Computed values

r2SCAN gives orthorhombic MnSnVSe₃ [Cmcm] a Fermi-level DOS projected onto Mn 3d orbitals (per eV per Mn atom) of 0.16, a Fermi-level DOS projected onto Sn 5s orbitals (per eV per Sn atom) of 0.056, a Fermi-level DOS projected onto Sn 5p orbitals (per eV per Sn atom) of 0.20, a Fermi-level DOS projected onto V 3d orbitals (per eV per V atom) of 1.17 and a Fermi-level DOS projected onto Se 4p orbitals (per eV per Se atom) of 0.19. MACE-MPA-0 (machine-learned potential) gives tetragonal FePt₁₂In₃ [P4/mmm] (remark: without LO-TO splitting) a highest-frequency Γ mode without LO–TO splitting of 193 cm^-1.